First-principles data

| Crystal | Space group | Case | Functional | Volume in the local-density approximation [Å³/atom] | E$_f$ (LDA) [eV/atom] |
|---|---|---|---|---|---|
| Ca$_2$HfO$_4$ | Pmc2$_1$, orthorhombic | compare: mixture | DFT (LDA) | 13.18 | -3.554 |
| Fr$_4$SrCdPo$_4$ | I222, orthorhombic | compare: mixture | DFT (LDA) | 48.69 | -0.871 |